Computed values

inverse trirutile Cr2O6W (P4_2/mnm, No. 136), gap: G0W0, wavelength: 365, period: 100, width: 30, height: 150 by r2SCAN+U with the gap of VASP's G₀W₀@r2SCAN, with independent particles → film RI at 365 nm 2.98, 365 nm k value of the film 0.76